Computed values

| formula | space group | functional | remark | result |
|---|---|---|---|---|
| YTaO4 | I41/amd | r2SCAN | - | unit-cell volume (24 atoms) 350.6 Å³ |
| MgCdS2 | P-3m1 | MACE-MPA-0 (machine-learned potential) | - | unit cell volume 234.0 Å³; number of atoms in the cell 12 |
| Y4GeSeS2 | P2/m | r2SCAN | - | volume of the unit cell (Z = 1) 184.2 Å³; volume per atom 23.02 Å³ |
| TiCuSn | P63mc | r2SCAN+rVV10 | - | unit cell volume 210.8 Å³; number of formula units Z 4 |
| Y10CoAl3 | P63/mmc | r2SCAN | - | cell volume V 764.7 Å³; number of formula units Z 2 |
| CaRh4Si2 | P42/mnm | r2SCAN | - | cell volume V 216.2 Å³; number of formula units Z 2; volume per atom 15.44 Å³ |
| ordered CdS0.5Se0.5 | I41/amd | r2SCAN | - | unit-cell volume 346.1 Å³; number of atoms in the cell 16 |
| AlIn3As2Sb2 | Fmm2 | PBEsol | - | volume of the unit cell 953.8 Å³; number of formula units Z 4; volume per atom 29.81 Å³ |
| Sc6Ni8Pt8Si7 | Fm-3m | r2SCAN | - | unit cell volume (Z = 4) 1634 Å³; volume per atom 14.09 Å³ |
| Nb2O3F3 | Cmm2 | HSE06 | - | unit cell volume 489.9 Å³; number of atoms in the cell 32 |
| ordered Ge0.25Si0.75C | P3m1 | LDA | - | unit-cell volume 83.29 Å³; number of atoms in the cell 8 |
| Hf2Ge | I4/mcm | r2SCAN+SOC | - | cell volume V 229.9 Å³; number of atoms in the cell 12 |
| AcB6 | Pm-3m | PBEsol | - | volume of the conventional unit cell (Z = 1) 72.94 Å³ |
| 1T-TaSe2 | - | BEEF-vdW | - | unit cell volume 71.75 Å³; number of atoms in the cell 3 |
| WTaRh3Al7 | P312 | PET-OMAD-S (machine-learned potential) | - | cell volume 177.6 Å³; number of formula units Z 1; volume per atom 14.80 Å³ |
| NiMo2Si2 | C2/m | r2SCAN | - | volume of the conventional unit cell 264.7 Å³; number of formula units Z 4; volume per atom 13.23 Å³ |
| K5Na3Pt4As8 | Pmm2 | r2SCAN+rVV10 | - | unit cell volume (20 atoms) 504.0 Å³ |
| Si | - | r2SCAN | - | unit cell volume (8 atoms) 161.0 Å³ |
| BaBi2 | Cmcm | BEEF-vdW | - | volume of the conventional unit cell (12 atoms) 465.6 Å³ |
| WCd12 | Im-3 | PBEsol | - | unit cell volume 535.4 Å³; number of formula units Z 2 |
| TiV5 | Cmmm | HSE12s | doubtful: it relaxed to a cell whose proportions differ from the given one's by over 8% | volume of the unit cell 164.2 Å³; number of formula units Z 2 |
| La3Fe | Pnma | r2SCAN | - | unit cell volume 492.8 Å³; number of atoms in the cell 16; volume per atom 30.80 Å³ |
| Li4CoF7 | P1 | r2SCAN+U | - | cell volume V (12 atoms) 120.0 Å³ |
| NbCoCu4 | F-43m | PBEsol | - | unit cell volume (24 atoms) 290.8 Å³ |